First-principles data

crystal & theory & remark & k$_{min}$(300 K) in the Cahill-Pohl model [W m-1 K-1] & glass-limit thermal conductivity from Cahill's formula for T ≫ Θ$_D$ [W m-1 K-1] & speed of sound (longitudinal) [km/s] & S-wave velocity [km/s] \\
\hline
C$_{51}$H$_{49}$ glass (density 1.536 g/cm³) & r²SCAN+rVV10 & a learned potential made the glass & 1.6 & 2.2 & 7.34 & 3.78 \\